Simulation summary

Q: What does DFT (r2SCAN) give for tetragonal LaRuAsF (P4/nmm, no. 129)?
A: The magnetisation is 0.035 T and the spin polarisation at Fermi level is 16 %.

Task: estimate the r²SCAN+rVV10 result for Fdd2 PtF4(100) on R-3m SnSb2Te4(0001).
Answer: work of separation 0.73 J/m², shortest distance across 2.61 Å and interface dipole 4.59 eV

Q: What does DFT (PBEsol) give for Ge substituting for Sn (8-fold site) in Y2Sc4Sn3O2 (I4/mmm) (1 in 9) (remark: doubtful: it relaxed to a cell whose proportions differ from the given one's by over 8%)?
A: The substitution energy is -0.50 eV.

Task: estimate the r²SCAN with spin–orbit coupling result for monoclinic CuAlTeS (Cc, no. 9).
Answer: undoped conductivity over relaxation time (best conducting, 900 K) 0.00012 ×10¹⁸ per Ω m s, undoped conductivity over relaxation time (second, 900 K) 8.7e-05 ×10¹⁸ per Ω m s and undoped conductivity over relaxation time (third, 900 K) 8.5e-05 ×10¹⁸ per Ω m s

Task: estimate the r²SCAN+rVV10 result for orthorhombic CsEr₂Ag₃Te₅ (Cmcm, no. 63).
Answer: electron density of states mass 0.84 m_e, effective density of conduction states at 300 K 1.9e+19 per cm³, distance to the next conduction band 0.00 eV, hole mass 0.38 m_e, hole density of states mass 0.49 m_e and effective density of valence states at 300 K 8.7e+18 per cm³

Q: What does DFT (r2SCAN) give for MgAg12Ga3 (P4/mmm)?
A: The formation energy is -0.01 eV/atom.

Q: What does r²SCAN+U+rVV10 give for monoclinic KZnMnCl₅ (C2/c, no. 15)?
A: The energy above hull is 9 meV/atom and the density is 2.76 g/cm³.

Task: estimate the DFT (r2SCAN) result for tetragonal Sr₂Nb₅O₉ (P4/mmm, no. 123).
Answer: width of the hyperbolic range of photon energy 0.48 eV, chroma C* 15, lightness L* 65, redness a* -7, yellowness b* 13 and least plasma energy over polarisations 1.33 eV